First-principles data

HSE06 + SOC gives the In0.1875Al0.125Ga0.6875As/AlxGa1−xAs (x = 0.5) heterojunction on a (001) GaAs substrate a conduction-band offset (second layer minus the first layer) of 0.427 eV, a valence-band offset (first layer minus the second layer) of 0.299 eV, a calculated band gap of the first layer of 1.23 eV and a calculated band gap of the second layer of 1.96 eV. HSE06 + SOC predicts that the HgxCd1−xTe (x = 0.25)/cadmium telluride heterojunction on a (001) CdTe substrate has a conduction-band offset (second layer minus the first layer) of 0.325 eV, a valence-band offset (first layer minus the second layer) of 0.136 eV, a calculated band gap of the first layer of 0.805 eV and a calculated band gap of the second layer of 1.266 eV. HSE06 + SOC gives the silicon/Si1−xGex (x = 0.3125) heterojunction on a (110) Si substrate a conduction-band offset (second layer minus the first layer) of 0.0655 eV, a valence-band offset (first layer minus the second layer) of -0.341 eV, a calculated band gap of the first layer of 1.12 eV and a calculated band gap of the second layer of 0.848 eV. a dielectric-dependent hybrid + SOC gives the β-AlxIn1−xGaO3 (x = 0.75)/β-(InxGa1−x)2O3 (x = 0.125) heterojunction on a (−201) β-Ga2O3 substrate a conduction-band offset (second layer minus the first layer) of -0.560 eV, a calculated band gap of the first layer of 5.527 eV and a calculated band gap of the second layer of 4.871 eV. a dielectric-dependent hybrid + SOC gives the SrSnxTi1−xO3 (x = 0.5)/silver tantalate heterojunction on a (001) PrScO3 substrate (remark: this method failed a lab check: barrier for electrons) a conduction-band offset (second layer minus the first layer) of -0.928 eV. HSE06 + SOC gives the MgS1−xTex (x = 0.125)/zinc selenide heterojunction on a (001) GaAs substrate a conduction-band offset (second layer minus the first layer) of -0.494 eV, a valence-band offset (first layer minus the second layer) of -0.588 eV, a calculated band gap of the first layer of 3.40 eV and a calculated band gap of the second layer of 2.32 eV. HSE06 + SOC predicts that the In0.125Al0.1875Ga0.6875Sb/AlxGa1−xSb (x = 0.9375) heterojunction on a (110) InAs substrate has a conduction-band offset (second layer minus the first layer) of 0.220 eV, a valence-band offset (first layer minus the second layer) of 0.376 eV, a calculated band gap of the first layer of 0.749 eV and a calculated band gap of the second layer of 1.345 eV. HSE06 + SOC gives the In0.375Al0.625As0.6875Sb0.3125/AlAs1−xSbx (x = 0.4375) heterojunction on a (001) InP substrate a conduction-band offset (second layer minus the first layer) of 0.051 eV, a valence-band offset (first layer minus the second layer) of 0.171 eV, a calculated band gap of the first layer of 1.331 eV and a calculated band gap of the second layer of 1.553 eV. a dielectric-dependent hybrid + SOC predicts that the SrxPb1−xZrO3 (x = 0.5)/LaScxLu1−xO3 (x = 0.25) heterojunction on a (001) LaSc0.25Lu0.75O3 substrate (remark: this method failed a lab check: barrier for electrons) has a conduction-band offset (second layer minus the first layer) of 1.518 eV. HSE06 + SOC predicts that the Si0.6875Ge0.25Sn0.0625/Si1−xSnx (x = 0.09375) heterojunction on a (110) Si0.5Ge0.5 substrate has a conduction-band offset (second layer minus the first layer) of -0.118 eV, a valence-band offset (first layer minus the second layer) of 0.0803 eV, a calculated band gap of the first layer of 0.901 eV and a calculated band gap of the second layer of 0.863 eV. HSE06 + SOC gives the Hg0.25Zn0.75S0.375Se0.625/Hg0.3125Zn0.4375Cd0.25S0.9375Se0.0625 heterojunction on a (001) Zn0.125Mg0.875S substrate a conduction-band offset (second layer minus the first layer) of -0.317 eV, a valence-band offset (first layer minus the second layer) of 0.378 eV, a calculated band gap of the first layer of 1.72 eV and a calculated band gap of the second layer of 1.78 eV. a dielectric-dependent hybrid + SOC gives the Ba0.5Ca0.5Hf0.25Ti0.75O3/lanthanum scandate heterojunction on a (001) K0.5Na0.5TaO3 substrate (remark: this method failed a lab check: barrier for electrons) a conduction-band offset (second layer minus the first layer) of 2.624 eV. HSE06 + SOC gives the AlAs1−xPx (x = 0.125)/germanium heterojunction on a (110) Ge substrate (remark: this method failed a lab check: barrier for electrons) a conduction-band offset (second layer minus the first layer) of 0.039 eV. HSE06 + SOC predicts that the HgxCd1−xSe (x = 0.125)/HgxMg1−xSe (x = 0.375) heterojunction on a (001) ZnTe substrate has a conduction-band offset (second layer minus the first layer) of 0.327 eV, a valence-band offset (first layer minus the second layer) of 0.217 eV, a calculated band gap of the first layer of 1.132 eV and a calculated band gap of the second layer of 1.675 eV.